First-principles data

Formula, Space group, System, Functional, Remark, Result
SrAl₄O₇(001) on InSb(110), -, -, r2SCAN+rVV10, -, minimum interfacial distance 2.10 Å; interfacial dipole energy -0.217 eV
CsMo6Se7, R-3, -, r²SCAN, -, elastic modulus c11 36.8 GPa; elastic modulus c12 25.4 GPa; elastic modulus c13 25.7 GPa; elastic modulus c33 109 GPa; elastic modulus c44 20.1 GPa
Mo₃PtRh₂, P4/mmm, with the lattice vectors of V₃Rh₂Pt, PBEsol, doubtful, intraband plasma frequency ω_p (E ∥ c) 5.072 eV
FeLiN, Pnma, -, r2SCAN shifted to the HSE06 gap, -, calculated energy difference ΔE (absorption onset minus band gap) 0.03 eV; absorption threshold for vertical transitions at α = 10 μm⁻¹ 1.04 eV; 589 nm absorption coefficient due to k-conserving transitions 21 per μm; ideal solar conversion efficiency of a 0.5 micron thick PV cell without phonon-assisted absorption 26.1 %
AlB₂P₃, P6₃mc, "silicon atom occupying a boron lattice site (Si_B) (site 2 of 2), 1-in-16 replacement", BEEF-vdW, -, substitution energy 1.20 eV
Cu₂I₆Np, C2/m, 237Np Mössbauer spectroscopy, r2SCAN+rVV10, -, "δ_IS (Np, rel. to NpAl₂) 15 mm/s"
AuPt₂Sc₃, P4/mmm, -, r²SCAN, -, total DOS at the Fermi energy calculated with SOC 0.50 per eV per atom
Sc2Au, Pnma, -, r²SCAN, -, Sc 3d PDOS per atom integrated over occupied states 1.9; DOS-weighted average of E − E_F over occupied Sc 3d states -1.57 eV; Au 5d PDOS per atom integrated over occupied states 9.5; DOS-weighted average of E − E_F over occupied Au 5d states -5.31 eV